First-principles data

PBEsol gives N₃Nb₂Ta in P6₃mc, hexagonal a unit cell volume of 154.1 Å³, a number of atoms in the cell of 12 and a volume per atom of 12.85 Å³.
PET-OMat-S (machine-learned potential) gives Li₂N₂Sn in P-3m1, trigonal a unit cell volume of 51.58 Å³ and a number of formula units Z of 1.
r2SCAN gives Ni8N in Fm-3m a cell volume V (Z = 4) of 365.0 Å³ and a volume per atom of 10.14 Å³.
sX-LDA gives HfSeTe in P3m1, trigonal a cell volume (9 atoms) of 234.1 Å³.
MACE-MPA-0 (machine-learned potential) predicts that ordered Cd₀.₂₅Zn₀.₇₅S₀.₂₅Te₀.₇₅ in Amm2, orthorhombic has a unit cell volume of 460.7 Å³, a number of atoms in the cell of 16 and a volume per atom of 28.80 Å³.
HSE06+D3 predicts that C₅H₁₃Cl₃N₂Cd in P2₁, monoclinic has a cell volume (Z = 2) of 550.0 Å³ and a volume per atom of 11.46 Å³.
r2SCAN predicts that Al₅HLi₂ in I-4m2, tetragonal has a unit-cell volume of 235.7 Å³ and a number of atoms in the cell of 16.
r2SCAN+rVV10 gives TlVF3 in Pm-3m a volume of the unit cell (Z = 1) of 71.75 Å³ and a volume per atom of 14.35 Å³.
HSE06 gives Fe2As in P4/nmm a cell volume V (Z = 2) of 87.59 Å³.
PBEsol predicts that BiGa₂O₈Sb in Cmmm, orthorhombic has a unit-cell volume (Z = 2) of 272.2 Å³.
PBEsol gives Cd₄Mg₂STe₅ in P3m1, trigonal a unit cell volume (12 atoms) of 384.8 Å³.
r2SCAN predicts that Cu₂Se₅Sr₂Zr in C2/m, monoclinic has a unit cell volume of 469.1 Å³, a number of atoms in the cell of 20 and a volume per atom of 23.45 Å³.
PBE gives normal spinel In₂MgS₄ a volume of the conventional unit cell (Z = 8) of 1286 Å³.
r2SCAN+rVV10 predicts that HgSbP in P3m1 has a cell volume of 71.82 Å³ and a number of formula units Z of 1.
r2SCAN predicts that Au₃CuY₂ in P4mm, tetragonal has a volume of the unit cell (Z = 1) of 120.9 Å³ and a volume per atom of 20.15 Å³.
r2SCAN predicts that Mo₂Nb₂O₁₁ in C2, monoclinic has a conventional cell volume of 423.6 Å³ and a number of atoms in the cell of 30.
r2SCAN predicts that YScSb in P4/nmm has a unit cell volume of 153.8 Å³ and a number of atoms in the cell of 6.
HSE06+D3 predicts that fcc Al has a unit cell volume (4 atoms) of 61.48 Å³.
PBEsol predicts that Au₅InSb in P4/mmm, tetragonal has a cell volume of 138.4 Å³ and a number of formula units Z of 1.
PBE gives SiO2 in C2 a cell volume V of 420.1 Å³ and a number of atoms in the cell of 24.
SG4 predicts that Sc5PSe4 in I4/m has a unit-cell volume of 386.9 Å³ and a number of formula units Z of 2.
r2SCAN gives AlCoRhTa in P4mm, tetragonal a volume of the conventional unit cell (Z = 1) of 54.03 Å³.
r2SCAN predicts that Li₂RbTe₂Tl in P4mm, tetragonal has a cell volume of 187.1 Å³, a number of formula units Z of 1 and a volume per atom of 31.18 Å³.
r2SCAN+rVV10 gives AgBiCl₆Mg in P-31c, trigonal a volume of the conventional unit cell of 449.5 Å³ and a number of atoms in the cell of 18.
r2SCAN+rVV10 predicts that Bi₂K₂LiLu in Ibam, orthorhombic has a volume of the unit cell of 836.4 Å³, a number of formula units Z of 4 and a volume per atom of 34.85 Å³.
r2SCAN predicts that Ge₃Pb₅ in Fmm2, orthorhombic has a cell volume V (32 atoms) of 1093 Å³.
r2SCAN+U gives Ba₂CoKO₄ in I4/mmm, tetragonal a unit cell volume (16 atoms) of 271.7 Å³.
r2SCAN+rVV10 gives Cs3Ce2SnS6 in C2/m a volume of the conventional unit cell (24 atoms) of 733.9 Å³ and a volume per atom of 30.58 Å³.
PET-OMat-S+D3(BJ) (machine-learned potential) predicts that AgAuSe in P2₁/m, monoclinic (remark: doubtful: it relaxed to a cell whose proportions differ from the given one's by over 8%) has a conventional cell volume of 139.3 Å³, a number of formula units Z of 2 and a volume per atom of 23.22 Å³.
HSE06 predicts that Zr3Ti3Sn2Ga in P-62m has a volume of the conventional unit cell (Z = 1) of 179.6 Å³.
HSE06 gives CaCo₂SiY in Imm2, orthorhombic a volume of the unit cell of 180.1 Å³ and a number of atoms in the cell of 10.
r2SCAN+SOC gives Mo₃V₅ in Pmm2, orthorhombic a volume of the conventional unit cell (Z = 1) of 112.5 Å³ and a volume per atom of 14.06 Å³.